DFT results

| Compound | Symmetry | Functional | Result |
|---|---|---|---|
| Ca5AgZn4 | P4/mmm, #123 | r2SCAN | E_hull 30 meV atom⁻¹; crystal binding energy relative to isolated atoms 2.15 eV per atom; electronic density of states at the Fermi level N(EF) 0.64 per eV per atom; unenhanced Sommerfeld coefficient γ 15.0 mJ/(mol K²); density ρ 3.86 g/cm^3 |
| LaMgPt | P-62m, #189 | r2SCAN | E_hull 0.0 meV atom⁻¹; crystal binding energy relative to isolated atoms 4.73 eV per atom; electronic density of states at the Fermi level N(EF) 0.79 per eV per atom; unenhanced Sommerfeld coefficient γ 5.58 mJ/(mol K²); density ρ 8.43 g/cm^3; heat of formation with spin-orbit effects included -0.942 eV per atom |